DFT results

monoclinic Ir2Ru2Ni in C2/c by DFT-r2SCAN -> net magnetization 0.14 T, spin polarization of the density of states at the Fermi level -2 %